First-principles data

| crystal | symmetry | case | functional | remark | result |
|---|---|---|---|---|---|
| Tm2O2S | P-3m1, No. 164 | hole transport | r²SCAN with spin–orbit coupling | - | maximum S²σ/τ at 300 K 11 ×10¹⁰ W/(m K² s); maximum S²σ/τ at 600 K 29 ×10¹⁰ W/(m K² s); maximum S²σ/τ at 900 K 44 ×10¹⁰ W/(m K² s) |
| HfZrO4 | P21 | electrons | r²SCAN with spin–orbit coupling | - | maximum S²σ/τ at 300 K 22 ×10¹⁰ W/(m K² s); maximum S²σ/τ at 600 K 38 ×10¹⁰ W/(m K² s); maximum S²σ/τ at 900 K 45 ×10¹⁰ W/(m K² s) |
| Ag2GeP2 | I-42d, No. 122 | electron carriers | r²SCAN with spin–orbit coupling | The undoped crystal's own electrons and holes change the coefficient by 10 μV/K or more up to 10¹⁹ per cm³ at 300 K, up to 10¹⁹ at 600 K and up to 10²⁰ at 900 K, and the second set's often at heavier doping and lower temperature too. Those values hang on the overlap, and on giving electrons and holes the same relaxation time. r2SCAN can close a real gap. HSE06 gives these bands a gap of 0.19 eV | maximum power factor divided by relaxation time at 900 K with a Seebeck coefficient magnitude of at least 100 μV/K 10 ×10¹⁰ W/(m K² s) |
| BaHI | P4/nmm | electrons | HSE06 with spin–orbit coupling | - | maximum power factor divided by relaxation time at 900 K with a Seebeck coefficient magnitude of at least 100 μV/K 16 ×10¹⁰ W/(m K² s) |
| wurtz-stannite AgCd2GaS4 | - | hole transport | r²SCAN with spin–orbit coupling | - | maximum power factor divided by relaxation time at 300 K with a Seebeck coefficient magnitude of at least 100 μV/K 7.7 ×10¹⁰ W/(m K² s) |
| Mg5CdS6 | C2/m, No. 12 | hole transport | HSE06 with spin–orbit coupling | - | maximum S²σ/τ at 300 K 27 ×10¹⁰ W/(m K² s); maximum S²σ/τ at 600 K 52 ×10¹⁰ W/(m K² s); maximum S²σ/τ at 900 K 72 ×10¹⁰ W/(m K² s) |
| Ca4SbAsO | I4mm, No. 107 | electron carriers | r²SCAN with spin–orbit coupling | - | maximum power factor divided by relaxation time at 600 K with a Seebeck coefficient magnitude of at least 100 μV/K 7.7 ×10¹⁰ W/(m K² s); maximum power factor divided by relaxation time at 900 K with a Seebeck coefficient magnitude of at least 100 μV/K 15 ×10¹⁰ W/(m K² s) |
| Cu2ZnSiS4 | Pmn2_1, No. 31 | hole transport | HSE06 with spin–orbit coupling | - | maximum power factor divided by relaxation time at 300 K with a Seebeck coefficient magnitude of at least 100 μV/K 5.3 ×10¹⁰ W/(m K² s) |
| Ba(OH)2·H2O | Pmc2_1, No. 26 | electron carriers | HSE06 with spin–orbit coupling | - | maximum S²σ/τ at 300 K 2.9 ×10¹⁰ W/(m K² s); maximum S²σ/τ at 600 K 8.1 ×10¹⁰ W/(m K² s); maximum S²σ/τ at 900 K 14 ×10¹⁰ W/(m K² s) |
| Sr5Si2N6 | C2/c, No. 15 | electron carriers | r²SCAN with spin–orbit coupling | - | maximum S²σ/τ at 300 K 2.7 ×10¹⁰ W/(m K² s); maximum S²σ/τ at 600 K 6.5 ×10¹⁰ W/(m K² s) |
| ZnV2O6 | P-1, No. 2 | electron carriers | r²SCAN with spin–orbit coupling | - | maximum S²σ/τ at 300 K 11 ×10¹⁰ W/(m K² s); maximum S²σ/τ at 600 K 20 ×10¹⁰ W/(m K² s); maximum S²σ/τ at 900 K 21 ×10¹⁰ W/(m K² s) |
| BeZnGe2As4 | I-42m, No. 121 | electron carriers | HSE06 with spin–orbit coupling | - | maximum S²σ/τ at 300 K 3.1 ×10¹⁰ W/(m K² s); maximum S²σ/τ at 600 K 12 ×10¹⁰ W/(m K² s); maximum S²σ/τ at 900 K 26 ×10¹⁰ W/(m K² s) |